r²SCAN+rVV10 run on Sn5O6 in P21/c, at 600 K finished: frequency below which heat is carried in 100 nm grains (50%) = 50 cm-1, frequency below which heat is carried in 100 nm grains (90%) = 189 cm-1
DFT-r2SCAN run on RbNb2PS10 in Pc finished: elastic constant (C44) = 11.7 GPa, elastic constant (C55) = 12.5 GPa, elastic constant (C66) = 5.0 GPa, elastic constant (C15) = 1.9 GPa, elastic constant (C25) = 0.0 GPa, elastic constant (C35) = -19.6 GPa